DFT results

Formula	Space group	Functional	Result
Al₄As₅B	I4̄	MACE-MPA-0 (machine-learned potential)	cell volume V (20 atoms) 427.0 Å³
intermetallic Mn₃Ga₂Al₂	I4/mmm	r²SCAN	unit cell volume 200.1 Å³; number of atoms in the cell 14
intermetallic NbRuNiAl	F4̄3m	PBEsol	unit cell volume 221.8 Å³; number of atoms in the cell 16
gallium aluminum nitride (GaAlN₂)	Pmc2₁	PBE+D3	cell volume V (8 atoms) 88.19 Å³; volume per atom 11.02 Å³
cubic ClNaO₄	-	PBE	unit cell volume 411.1 Å³; number of formula units Z 4; volume per atom 17.13 Å³
intermetallic NbRu₅	P6̄2m	PET-OMAD-S (machine-learned potential)	cell volume 83.72 Å³; number of formula units Z 1
Sc6C2O3N	C2/m	r²SCAN	unit cell volume (Z = 2) 279.8 Å³
calcium silver antimonide (CaAgSb)	Pnma	r²SCAN	volume of the unit cell (12 atoms) 299.6 Å³
SrNi5P3	Cmcm	r²SCAN	volume of the conventional unit cell (36 atoms) 482.4 Å³
aluminum indium nitride (AlInN₂)	R3̄m	PET-OMat-S (machine-learned potential)	cell volume (hexagonal axes) 128.3 Å³; number of atoms in the cell 12
potassium sodium cobalt oxide (K₄Na₂Co₂O₅)	P4₂/mnm	r2SCAN+U	unit cell volume 473.2 Å³; number of atoms in the cell 26
lead hafnium tantalum oxide (Pb₂HfTaO₆)	Fm3̄m	MACE-MPA-0 (machine-learned potential)	unit cell volume 561.8 Å³; number of atoms in the cell 40